DFT results

* angelellite (Fe4O3(AsO4)2) in P-1, calculated at 600 K: r2SCAN+U lattice thermal conductivity within one 100 nm grain (a) 2.8 W/(m K), lattice thermal conductivity within one 100 nm grain (b) 3.1 W/(m K), lattice thermal conductivity within one 100 nm grain (c) 2.3 W/(m K)
* Ni2ScSbO6 in R3, calculated at 600 K: r2SCAN+U lattice thermal conductivity within one 100 nm grain (a) 4.3 W/(m K), lattice thermal conductivity within one 100 nm grain (b) 4.3 W/(m K), lattice thermal conductivity within one 100 nm grain (c) 4.4 W/(m K)
* CrVO3 in R-3, calculated at 300 K: r2SCAN+U lattice thermal conductivity within one 100 nm grain (a) 18 W/(m K), lattice thermal conductivity within one 100 nm grain (b) 18 W/(m K), lattice thermal conductivity within one 100 nm grain (c) 19 W/(m K)
* Al2O3 in Pna21, at 600 K: r2SCAN meta-GGA lattice thermal conductivity within one 100 nm grain (a) 5.4 W/(m K), lattice thermal conductivity within one 100 nm grain (b) 4.2 W/(m K), lattice thermal conductivity within one 100 nm grain (c) 3.8 W/(m K)
* SrZrSe3 in Pnma, calculated at 300 K: r2SCAN+rVV10 lattice thermal conductivity within one 100 nm grain (a) 0.95 W/(m K), lattice thermal conductivity within one 100 nm grain (b) 2.5 W/(m K), lattice thermal conductivity within one 100 nm grain (c) 0.85 W/(m K)
* GaGeSb in P-3m1, at 600 K: r2SCAN+rVV10 (remark: metallic, and in good metals electrons carry most of the heat; the lattice part leaves out scattering by electrons, so may be too high) lattice thermal conductivity within one 100 nm grain (a) 6.1 W/(m K), lattice thermal conductivity within one 100 nm grain (b) 6.1 W/(m K), lattice thermal conductivity within one 100 nm grain (c) 4.2 W/(m K)
* LiFeSi2O6 clinopyroxene in P2_1/c, calculated at 600 K: r2SCAN+U lattice thermal conductivity within one 100 nm grain (a) 2.0 W/(m K), lattice thermal conductivity within one 100 nm grain (b) 2.2 W/(m K), lattice thermal conductivity within one 100 nm grain (c) 3.8 W/(m K)
* Pr2O2Te in I4/mmm, calculated at 600 K: r2SCAN meta-GGA lattice thermal conductivity within one 100 nm grain (a) 3.7 W/(m K), lattice thermal conductivity within one 100 nm grain (b) 3.7 W/(m K), lattice thermal conductivity within one 100 nm grain (c) 1.2 W/(m K)
* Zn2PtO4 in P4322, at 600 K: r2SCAN meta-GGA lattice thermal conductivity within one 100 nm grain (a) 4.2 W/(m K), lattice thermal conductivity within one 100 nm grain (b) 4.2 W/(m K), lattice thermal conductivity within one 100 nm grain (c) 4.8 W/(m K)
* Co(IO3)2 in P2_1, calculated at 600 K: r2SCAN meta-GGA lattice thermal conductivity within one 100 nm grain (a) 1.4 W/(m K), lattice thermal conductivity within one 100 nm grain (b) 0.76 W/(m K), lattice thermal conductivity within one 100 nm grain (c) 1.3 W/(m K)
* K4Na2SbAs in P-6m2, at 300 K: r2SCAN+rVV10 lattice thermal conductivity within one 100 nm grain (a) 0.87 W/(m K), lattice thermal conductivity within one 100 nm grain (b) 0.87 W/(m K), lattice thermal conductivity within one 100 nm grain (c) 0.75 W/(m K)
* LuAsO4 in I41/amd, at 300 K: r2SCAN meta-GGA lattice thermal conductivity within one 100 nm grain (a) 6.0 W/(m K), lattice thermal conductivity within one 100 nm grain (b) 6.0 W/(m K), lattice thermal conductivity within one 100 nm grain (c) 7.3 W/(m K)
* BeSnP2 in I-42d, calculated at 300 K: r2SCAN meta-GGA lattice thermal conductivity within one 100 nm grain (a) 9.4 W/(m K), lattice thermal conductivity within one 100 nm grain (b) 9.4 W/(m K), lattice thermal conductivity within one 100 nm grain (c) 8.8 W/(m K)
* Ca2GeO4 in Fddd, calculated at 300 K: r2SCAN meta-GGA lattice thermal conductivity within one 100 nm grain (a) 4.5 W/(m K), lattice thermal conductivity within one 100 nm grain (b) 5.2 W/(m K), lattice thermal conductivity within one 100 nm grain (c) 5.3 W/(m K)
* BaAu2GeS4 in I222, calculated at 300 K: r2SCAN+rVV10 lattice thermal conductivity within one 100 nm grain (a) 1.9 W/(m K), lattice thermal conductivity within one 100 nm grain (b) 0.51 W/(m K), lattice thermal conductivity within one 100 nm grain (c) 0.90 W/(m K)
* Ca3Ga2Sn2SiO12 in I4_1/acd, calculated at 300 K: r2SCAN meta-GGA lattice thermal conductivity within one 100 nm grain (a) 3.4 W/(m K), lattice thermal conductivity within one 100 nm grain (b) 3.4 W/(m K), lattice thermal conductivity within one 100 nm grain (c) 4.5 W/(m K)
* LaMg3Sb3 in R-3, calculated at 300 K: r2SCAN+rVV10 lattice thermal conductivity within one 100 nm grain (a) 1.8 W/(m K), lattice thermal conductivity within one 100 nm grain (b) 1.8 W/(m K), lattice thermal conductivity within one 100 nm grain (c) 2.3 W/(m K)
* MnGe2F6 in P21/c, at 300 K: r2SCAN+U lattice thermal conductivity within one 100 nm grain (a) 0.95 W/(m K), lattice thermal conductivity within one 100 nm grain (b) 0.63 W/(m K), lattice thermal conductivity within one 100 nm grain (c) 1.3 W/(m K)
* FeScIrO6 in P-31c, calculated at 300 K: r2SCAN+U lattice thermal conductivity within one 100 nm grain (a) 3.8 W/(m K), lattice thermal conductivity within one 100 nm grain (b) 3.8 W/(m K), lattice thermal conductivity within one 100 nm grain (c) 3.5 W/(m K)
* Cu6GeWS8 in P63mc, at 600 K: r2SCAN meta-GGA lattice thermal conductivity within one 100 nm grain (a) 1.6 W/(m K), lattice thermal conductivity within one 100 nm grain (b) 1.6 W/(m K), lattice thermal conductivity within one 100 nm grain (c) 1.4 W/(m K)
* 10H-SiC in P3m1, calculated at 600 K: r2SCAN meta-GGA lattice thermal conductivity within one 100 nm grain (a) 67 W/(m K), lattice thermal conductivity within one 100 nm grain (b) 67 W/(m K), lattice thermal conductivity within one 100 nm grain (c) 40 W/(m K)
* Nd2NiMnO6 double perovskite, calculated at 600 K: r2SCAN+U lattice thermal conductivity within one 100 nm grain (a) 2.5 W/(m K), lattice thermal conductivity within one 100 nm grain (b) 2.2 W/(m K), lattice thermal conductivity within one 100 nm grain (c) 2.5 W/(m K)
* Ti3Pt4Sb4 in I-42m, at 600 K: r2SCAN meta-GGA lattice thermal conductivity within one 100 nm grain (a) 3.6 W/(m K), lattice thermal conductivity within one 100 nm grain (b) 3.6 W/(m K), lattice thermal conductivity within one 100 nm grain (c) 3.2 W/(m K)
* SrYCuS3 in P21/m, at 300 K: r2SCAN meta-GGA lattice thermal conductivity within one 100 nm grain (a) 1.3 W/(m K), lattice thermal conductivity within one 100 nm grain (b) 2.5 W/(m K), lattice thermal conductivity within one 100 nm grain (c) 1.3 W/(m K)